First-principles data

We ran r²SCAN+D3(BJ) on AgAuS (#11) (+1% equibiaxial strain in (100)) and found that its energy relative to the unstrained cell is 0.876 meV/atom and its mean in-plane stress, positive in tension is 0.623 GPa.
We ran DFT-r2SCAN on InGa5BAs7 (#160) (under uniaxial strain of -3% in the [0001] direction) and found that its energy relative to the unstrained cell is 9.738 meV/atom and its uniaxial stress, positive in tension is -4.651 GPa.
We ran DFT-r2SCAN on AgAlO2 (#194) (+2.25% [11-20]/[0001] shear strain) and found that its energy relative to the unstrained cell is 0.336 meV/atom and its shear stress is 0.411 GPa.
When Ga2AlN3 (#119) (-2.25% equibiaxial strain in (110)) is calculated with DFT-r2SCAN, the energy relative to the unstrained cell is 10.71 meV/atom and the mean in-plane stress, positive in tension is -6.904 GPa.
When MnGaGe (#129) ((100) in-plane biaxial strain of -3.6%, no out-of-plane cell relaxation) is calculated with HISS (remark: doubtful), the energy relative to the unstrained cell is 23.80 meV/atom and the mean in-plane stress, positive in tension is -6.616 GPa.
We ran DFT-PBEsol on MgZnO2 (#59) (-0.75% equibiaxial strain in (100)) and found that its energy relative to the unstrained cell is 1.500 meV/atom and its mean in-plane stress, positive in tension is -2.652 GPa.
When beta-BeO (+2.4% equibiaxial strain in (001)) is calculated with Tersoff (force field), the energy relative to the unstrained cell is 13.08 meV/atom and the mean in-plane stress, positive in tension is 10.14 GPa.
When Li2HgSiSe2Te2 (#42) (+3.6% [010]/[100] shear strain) is calculated with PET-MAD-S 1.6 (machine-learned potential), the energy relative to the unstrained cell is 0.988 meV/atom and the shear stress is 0.337 GPa.
When VW (#227) (+0.75% equibiaxial strain in (111)) is calculated with PET-OMat-S (machine-learned potential), the energy relative to the unstrained cell is 1.249 meV/atom and the mean in-plane stress, positive in tension is 1.821 GPa.
When 1T-HfS2 (under uniaxial strain of +1.5% in the [11-20] direction) is calculated with r²SCAN+D3(BJ), the energy relative to the unstrained cell is 2.134 meV/atom and the uniaxial stress, positive in tension is 2.123 GPa.
We ran EAM (force field) on AuCu I (under uniaxial strain of -1% in the [100] direction) and found that its energy relative to the unstrained cell is 0.643 meV/atom and its uniaxial stress, positive in tension is -1.474 GPa.
We ran HSE12s on GeSi10C (#156) (-2% equibiaxial strain in (0001)) and found that its energy relative to the unstrained cell is 11.18 meV/atom and its mean in-plane stress, positive in tension is -4.975 GPa.